{"compound": "ZnRuSbO6", "space_group": "P42nm", "method": "DFT-r2SCAN", "average QTAIM atomic volume of Zn [Å3]": 8.4, "average QTAIM atomic volume of Ru [Å3]": 9.9, "average QTAIM atomic volume of Sb [Å3]": 9.1, "average QTAIM atomic volume of O [Å3]": 12.0}
{"compound": "As1 Ba2 La1 O6", "space_group": "Fm-3m", "system": "at 300 K", "method": "DFT-r2SCAN", "κL [W m-1 K-1]": 4.3, "lattice thermal conductivity κl in the absence of isotopic disorder [W m-1 K-1]": 4.3, "κL at 100 nm grain size [W m-1 K-1]": 3.5, "lattice thermal diffusivity αL [mm²/s]": 1.9, "CV [MJ/(m³ K)]": 2.28, "heat-capacity-weighted phonon–phonon linewidth in per cent of frequency": 1.9}
{"compound": "Sr3Zn11", "space_group": "Immm", "method": "DFT-r2SCAN", "ρ × λ (worst axis) [×10⁻¹⁶ Ω m²]": 23.4}
{"compound": "fluorite-type DyH2 (110)/cubic ScB12 (110) stack", "method": "r2SCAN+rVV10", "interfacial work of separation [J m-2]": 3.39, "minimum interfacial distance [angstrom]": 1.28, "ΔΦ (DyH2 relative to ScB12) [eV]": -2.08}
{"compound": "monoclinic hafnium(IV) oxide", "space_group": "P21/c", "system": "nitrogen–silicon complex (N_i–Si_Hf)", "method": "DFT-HSE06", "charge-state transition level (5+/3+) referenced to the VBM [eV]": 0.42, "charge-state transition level (5+/3+) under the CBM [eV]": 5.27, "charge-state transition level (3+/2+) referenced to the VBM [eV]": 1.58, "charge-state transition level (3+/2+) under the CBM [eV]": 4.11, "charge-state transition level (2+/+) referenced to the VBM [eV]": 2.36, "charge-state transition level (2+/+) under the CBM [eV]": 3.33}
{"compound": "Ca2 Ga1 Pd2", "space_group": "Immm", "method": "DFT-r2SCAN", "zz component of the Ca electric-field-gradient tensor in its principal axis system [×10²¹ V/m²]": -2.35, "EFG asymmetry (Ca)": 0.58, "magnitude of the Ca quadrupole coupling constant [MHz]": 2.32, "highest ν_NQR(Ca) [MHz]": 0.479, "zz component of the Pd electric-field-gradient tensor in its principal axis system [×10²¹ V/m²]": -11.1, "EFG asymmetry (Pd)": 0.75}
{"compound": "Ge1 Nb1 O4", "space_group": "R-3m", "method": "DFT-r2SCAN", "remark": "the magnetic order is undecided", "net spin moment [μB per atom]": 0.00}
{"compound": "scheelite-type praseodymium orthoarsenate", "system": "hole transport", "method": "DFT-HSE06", "thermopower at 600 K for a doping level of 1e+18 cm⁻³ [uV/K]": 850, "thermopower at 600 K for a doping level of 1e+19 cm⁻³ [uV/K]": 651, "thermopower at 600 K for a doping level of 1e+20 cm⁻³ [uV/K]": 453, "thermopower at 600 K for a doping level of 1e+21 cm⁻³ [uV/K]": 258}